Al5P3Se3 (Pmm2, #25) by HSE06 + SOC => σa/τ (undoped, 900 K) 0.00040 ×10¹⁸ per Ω m s, intrinsic σ/τ along b at 900 K 0.00014 ×10¹⁸ per Ω m s, intrinsic c-axis conductivity per unit relaxation time (σc/τ) at T = 900 K 0.00019 ×10¹⁸ per Ω m s
zinc-blende cadmium selenide (F-43m, #216) by r²SCAN + SOC (remark: The undoped crystal's own electrons and holes change the coefficient by 10 μV/K or more up to 10¹⁸ per cm³ at 900 K, and the second set's often at heavier doping and lower temperature too. Those values hang on the gap, and on giving electrons and holes the same relaxation time. r2SCAN usually makes a gap too narrow. HSE06 gives these bands a gap of 1.39 eV) => σ/τ at zero doping and T = 600 K 0.00039 ×10¹⁸ per Ω m s, σ/τ at zero doping and T = 900 K 0.016 ×10¹⁸ per Ω m s
ZrCuSiAs-type LaZnAsO (P4/nmm, #129) by HSE06 + SOC => σ/τ at zero doping and T = 600 K 3.1e-05 ×10¹⁸ per Ω m s, σ/τ at zero doping and T = 900 K 0.0031 ×10¹⁸ per Ω m s
CaBi4O9 (P2/c, #13) by r²SCAN + SOC (remark: The undoped crystal's own electrons and holes change the coefficient by 10 μV/K or more up to 10¹⁸ per cm³ at 900 K, and the second set's often at heavier doping and lower temperature too. Those values hang on the gap, and on giving electrons and holes the same relaxation time. r2SCAN usually makes a gap too narrow. HSE06 gives these bands a gap of 2.13 eV) => intrinsic conductivity per unit relaxation time (σ/τ) along the best-conducting principal axis at T = 900 K 0.0026 ×10¹⁸ per Ω m s, relaxation-time-normalized conductivity at 900 K (undoped, second-highest principal value) 0.0011 ×10¹⁸ per Ω m s, undoped σ/τ along the least conducting axis at 900 K 0.00098 ×10¹⁸ per Ω m s
HgCd2Te3 (Cmc21) by HSE06 + SOC => σ/τ at zero doping and T = 600 K 0.0017 ×10¹⁸ per Ω m s, σ/τ at zero doping and T = 900 K 0.037 ×10¹⁸ per Ω m s
bismuth disulfide (C2/m, #12) by HSE06 + SOC => intrinsic conductivity per unit relaxation time (σ/τ) along the best-conducting principal axis at T = 900 K 0.0048 ×10¹⁸ per Ω m s, relaxation-time-normalized conductivity at 900 K (undoped, second-highest principal value) 0.0019 ×10¹⁸ per Ω m s, undoped σ/τ along the least conducting axis at 900 K 0.0012 ×10¹⁸ per Ω m s
Li4Pt3Si (R32, #155) by r²SCAN + SOC (remark: The undoped crystal's own electrons and holes change the coefficient by 10 μV/K or more up to 10²¹ per cm³ at 300 K, up to 10²¹ at 600 K and up to 10²¹ at 900 K, and the second set's often at heavier doping and lower temperature too. Those values hang on the overlap, and on giving electrons and holes the same relaxation time. HSE06 gives these bands no gap) => σa/τ (undoped, 300 K) 170 ×10¹⁸ per Ω m s, σa/τ (undoped, 600 K) 170 ×10¹⁸ per Ω m s, σa/τ (undoped, 900 K) 180 ×10¹⁸ per Ω m s, intrinsic c-axis conductivity per unit relaxation time (σc/τ) at room temperature 160 ×10¹⁸ per Ω m s, intrinsic c-axis conductivity per unit relaxation time (σc/τ) at T = 600 K 150 ×10¹⁸ per Ω m s, intrinsic c-axis conductivity per unit relaxation time (σc/τ) at T = 900 K 150 ×10¹⁸ per Ω m s
ThSiS (I4/mmm, #139) by HSE06 + SOC => σ/τ at zero doping and T = 300 K 220 ×10¹⁸ per Ω m s, σ/τ at zero doping and T = 600 K 220 ×10¹⁸ per Ω m s, σ/τ at zero doping and T = 900 K 250 ×10¹⁸ per Ω m s
β-tin monosulfide (Cmcm, #63) by HSE06 + SOC => σ/τ at zero doping and T = 300 K 4e-05 ×10¹⁸ per Ω m s, σ/τ at zero doping and T = 600 K 0.022 ×10¹⁸ per Ω m s, σ/τ at zero doping and T = 900 K 0.24 ×10¹⁸ per Ω m s
orthorhombic zinc monoarsenide by r²SCAN + SOC (remark: The undoped crystal's own electrons and holes change the coefficient by 10 μV/K or more up to 10¹⁸ per cm³ at 600 K and up to 10¹⁹ at 900 K, and the second set's often at heavier doping and lower temperature too. Those values hang on the gap, and on giving electrons and holes the same relaxation time. r2SCAN usually makes a gap too narrow. HSE06 gives these bands a gap of 0.90 eV) => σa/τ (undoped, 300 K) 2.1e-05 ×10¹⁸ per Ω m s, σa/τ (undoped, 600 K) 0.022 ×10¹⁸ per Ω m s, σa/τ (undoped, 900 K) 0.29 ×10¹⁸ per Ω m s, intrinsic σ/τ along b at room temperature 1.6e-05 ×10¹⁸ per Ω m s, intrinsic σ/τ along b at 600 K 0.019 ×10¹⁸ per Ω m s, intrinsic σ/τ along b at 900 K 0.25 ×10¹⁸ per Ω m s
Ba3Hf2S7 (I4/mmm, #139) by HSE06 + SOC => σa/τ (undoped, 900 K) 0.0019 ×10¹⁸ per Ω m s, intrinsic c-axis conductivity per unit relaxation time (σc/τ) at T = 900 K 0.00013 ×10¹⁸ per Ω m s
BaAu2P4 (Fddd, #70) by r²SCAN + SOC (remark: The undoped crystal's own electrons and holes change the coefficient by 10 μV/K or more up to 10¹⁸ per cm³ at 600 K and up to 10¹⁹ at 900 K, and the second set's often at heavier doping and lower temperature too. Those values hang on the gap, and on giving electrons and holes the same relaxation time. r2SCAN usually makes a gap too narrow. HSE06 gives these bands a gap of 0.74 eV) => σa/τ (undoped, 300 K) 0.00069 ×10¹⁸ per Ω m s, σa/τ (undoped, 600 K) 0.23 ×10¹⁸ per Ω m s, σa/τ (undoped, 900 K) 2.0 ×10¹⁸ per Ω m s, intrinsic σ/τ along b at room temperature 0.00048 ×10¹⁸ per Ω m s, intrinsic σ/τ along b at 600 K 0.16 ×10¹⁸ per Ω m s, intrinsic σ/τ along b at 900 K 1.4 ×10¹⁸ per Ω m s